Simulation summary

Calculations on ZnZr$_{2}$Si [Amm2, orthorhombic] with DFT (r2SCAN) yield a L* of 73, a CIE a* of 2, a color parameter b* of 3 and a C* (CIELAB color) of 4.